crystal & symmetry & system & method & remark & result \\
\hline
Y$_{2}$Cu$_{3}$Ga$_{5}$ & P$\bar{4}$m2, tetragonal & - & r2SCAN & metallic, and in good metals electrons carry most of the heat & B/G 2.22; compressional wave velocity 4.77 km s⁻¹; shear wave velocity 2.53 km s⁻¹; average acoustic velocity 2.83 km s⁻¹; θ$_{Debye}$ 326 K; minimum lattice thermal conductivity κ$_{min}$ 0.82 W/m·K \\
ordered CaSe$_{0.8}$Te$_{0.2}$ & I4/m, tetragonal & - & PBEsol & - & formation energy -2.0 eV per atom \\
orthorhombic perovskite yttrium indate & - & positive charge carriers (holes) & HSE06 + SOC & - & maximum power factor per unit relaxation time (PF/τ) for Seebeck magnitudes ≥ 100 μV/K at 300 K 6.0 ×10¹⁰ W/(m K² s) \\
rock salt thorium monoarsenide & - & - & r2SCAN+rVV10 & - & interband imaginary permittivity ε″ at 3 eV 6.1; interband imaginary permittivity ε″ at 5 eV 11 \\
K2AgIrCl6 & P-3m1 & +1% uniaxial strain along [1-100], other dimensions held & Hartree-Fock & - & E$_{strained}$ − E$_{unstrained}$ 0.148 meV atom⁻¹; σ$_{uniaxial}$ (tensile > 0) 0.151 GPa \\
B1 baria & - & Ba 3d core-level photoemission, reference: barium, in space group 229 & r2SCAN & - & core-electron binding energy (CEBE) measured from the VB top 778.37 eV; core-level binding energy shift -2.13 eV; initial-state contribution to the binding energy shift -3.84 eV; final-state relaxation component of ΔBE 1.71 eV \\
CaLaSi$_{4}$ & I$\bar{4}$m2, tetragonal & - & r2SCAN & - & elastic stiffness C11 117 GPa; elastic stiffness C12 38.9 GPa; elastic stiffness C13 43.1 GPa; elastic stiffness C33 196 GPa; elastic stiffness C44 49.8 GPa; elastic stiffness C66 37.5 GPa \\
orthorhombic Sc$_{2}$Te$_{3}$(001)/cubic SrZrO$_{3}$(110) interface & - & - & r2SCAN+rVV10 & - & separation work 1.39 J/m2; minimum distance across the interface d$_{min}$ 2.00 Å; potential step due to the interface dipole 1.67 eV \\
MoCu4 & I4/mmm & - & r2SCAN & - & interband imaginary permittivity ε″ at 3 eV 16; interband imaginary permittivity ε″ at 5 eV 7.2 \\
KNaPrNbO5 & P4/nmm & - & r2SCAN & - & m$_{e}$* in the ab plane 0.77 m_e; conduction-band effective mass along c 1.2 m_e \\
Nb$_{12}$Ga$_{3}$Ge & Pmmm, orthorhombic & - & r2SCAN & - & ρλ along the worst axis 9.91 ×10⁻¹⁶ Ω m² \\
FeCoSi & P-3m1 & double counting: fixed, bands: r2scan, kelvin: 600 & r2SCAN+DMFT at 600 K with a fixed double counting, paramagnetic, with an assumed rate for phonons & - & DMFT-calculated specific electrical resistance at 600 K 178 μΩ·cm; thermopower at 600 K from DMFT -29.6 μV K⁻¹ \\